DFT results

According to r2SCAN, the (0001) corundum-type Mg4Ta2O9 surface [P-3c1, #165] has an adsorption energy E_ads of H2O on a surface metal or metalloid cation of -1.02 eV, an adsorption energy E_ads of NH3 on a surface metal or metalloid cation of -1.04 eV and a relative energy of adsorption ΔE_ad(H2O) − ΔE_ad(NH3) at a surface metal or metalloid ion of 0.02 eV.

According to r2SCAN+U, the (001) surface of ZnFe2(SeO4)4 [P-1] (on: cation) has an adsorption energy E_ads of H2O on a surface metal or metalloid cation of -0.82 eV, an adsorption energy E_ads of NH3 on a surface metal or metalloid cation of -1.43 eV and a relative energy of adsorption ΔE_ad(H2O) − ΔE_ad(NH3) at a surface metal or metalloid ion of 0.60 eV.